ErW(CN)$_8$·4H$_2$O (No. 129) was studied in r2SCAN+rVV10, where its electron band mass equals 47.00 m_e.
Within r2SCAN+rVV10, TlLaI (No. 166) is found to have an electron band mass of 0.67 m_e.
Within r2SCAN meta-GGA, B$_2$Al$_2$NAs$_2$P (No. 1) is found to have an electron band mass of 0.28 m_e.
(NH4)2V3O8 (P4bm) was studied in r2SCAN+U+rVV10, where its electron band mass equals 9.80 m_e.
Within PBEsol+D3, Bi$_7$SbSe$_{12}$ (No. 6) is found to have an electron band mass of 0.33 m_e.
C24H56BiI9N4 (P-1) (+3% uniaxial strain along [010], other dimensions held) was studied in GGA-PBEsol (remark: doubtful), where its electron band mass equals 4.23 m_e.
Within r2SCAN+rVV10, Ba$_4$In$_2$Te$_2$S$_5$ (No. 127) is found to have an electron band mass of 2.70 m_e.
Cd2Be4Se3Te3 (P3m1) was studied in r2SCAN meta-GGA, where its electron band mass equals 0.20 m_e.
Within r2SCAN meta-GGA, BaHfSi2O7 (C2) is found to have an electron band mass of 2.30 m_e.
C$_4$H$_8$CuN$_2$O$_4$ (No. 14) (under an applied pressure of 4 GPa) was studied in r2SCAN+D3(BJ) (remark: doubtful), where its electron band mass equals 3.10 m_e.
Within GGA-PBEsol, CsAuZrF$_6$ (No. 5) is found to have an electron band mass of 0.98 m_e.
Within r2SCAN meta-GGA, LaAuOS (No. 4) is found to have an electron band mass of 1.50 m_e.
Within GGA-PBEsol, a two-dimensional (2D) nanosheet of ordered PbS$_{0.5}$Se$_{0.5}$ (-1.6% in-plane biaxial strain) (remark: doubtful) is found to have an electron band mass of 0.12 m_e.
Within r2SCAN+rVV10, RbPaSeS$_2$ (No. 123) is found to have an electron band mass of 4.30 m_e.
Sr2Cu2ZnO2S2 (I4/mmm) was studied in r2SCAN meta-GGA, where its electron band mass equals 0.24 m_e.
Within r2SCAN meta-GGA, LiReO$_4$ (No. 2) is found to have an electron band mass of 15.00 m_e.